{"compound": "monoclinic Sc₅O", "space_group": "C2/c", "method": "r²SCAN", "remark": "the magnetic order is undecided", "total magnetic moment per formula unit [μB]": 0.80}